Computed values

| compound | symmetry | functional | result | experiment |
|---|---|---|---|---|
| AlTiO3 | R32 | r²SCAN | mass per unit volume 4.30 g cm⁻³; atomization energy per atom 6.52 eV/atom | - |
| BaO | P6_3/mmc, #194 | HSE06@PBE | calculated energy gap 3.58 eV | BaO (Fm-3m): band gap 4.2 eV (single crystal) |
| Rb2CN2 | C2/m, #12 | r²SCAN+rVV10 | formation energy -0.60 eV/atom | - |
| YRh2Sn | Fm-3m, #225 | r²SCAN | average volume per atom 18.1 Å3/atom | - |